Computed values

- TiIr2In in P4/mmm: r2SCAN unit-cell volume 63.13 Å³, number of formula units Z 1, volume per atom 15.78 Å³
- Sr2CaMn3O6 in Fmmm: PBE+U unit-cell volume (96 atoms) 1476 Å³
- RaHf(PO₄)₂ in No. 12: r2SCAN unit-cell volume 371.3 Å³, number of atoms in the cell 24
- Mg7Zr2S11 in Immm: PBEsol unit-cell volume (40 atoms) 774.4 Å³
- NiSbTe4 in P2/m: PBE+D3(BJ) unit-cell volume 155.4 Å³, number of atoms in the cell 6
- In₄P₂AsSb in No. 6: r2SCAN unit-cell volume 229.7 Å³, number of formula units Z 1
- kawazulite (Bi₂Te₂Se): r²SCAN+rVV10 unit-cell volume (hexagonal axes) 495.9 Å³, number of formula units Z 3, volume per atom 33.06 Å³
- Sn₂Pb₂SeTe₃ in No. 8: PET-MAD-S 1.6 (machine-learned potential) unit-cell volume 521.2 Å³, number of formula units Z 2, volume per atom 32.57 Å³
- Ta₄MoRuC₂N₄ in No. 8: MACE-MPA-0 (machine-learned potential) (remark: doubtful: it relaxed to a cell whose proportions differ from the given one's by over 8%) unit-cell volume (24 atoms) 269.2 Å³, volume per atom 11.22 Å³
- ordered GaSb₀.₇₅P₀.₂₅ in No. 215: SevenNet-0 (machine-learned potential) unit-cell volume (8 atoms) 219.4 Å³
- Fe₂NiPb in No. 123: LAK unit-cell volume (4 atoms) 62.52 Å³
- TiNb₂B₆ in No. 166: PET-OMAD-S (machine-learned potential) unit-cell volume (hexagonal axes) 239.3 Å³, number of atoms in the cell 27